Simulation summary

AcBi3S6 in #11, vacancy on the Ac sublattice (VAc) by HSE06 → E(-1/-3) - E_VBM 0.87 eV, E_CBM - E(-1/-3) 1.17 eV
DyZnGa in #194 by r2SCAN → average Dy Bader charge 1.50 e, average Zn Bader charge -0.52 e, average Ga Bader charge -0.98 e